Simulation summary

When Pd5TiGe [P4/mmm, #123] is calculated with r2SCAN, the principal component of the electric field gradient at the titanium site is 0.11 ×10²¹ V/m², the η_Q(Ti) is 0.00, the Ti NQCC (absolute value) is 0.645 MHz, the highest-frequency Ti NQR line is 0.138 MHz, the principal component of the electric field gradient at the germanium site is 0.39 ×10²¹ V/m² and the η_Q(Ge) is 0.00.
We ran r2SCAN on AgLi2NaS2 [Ibam, #72] and found that its S NQCC (absolute value) is 11.3 MHz and its highest-frequency S NQR line is 5.66 MHz.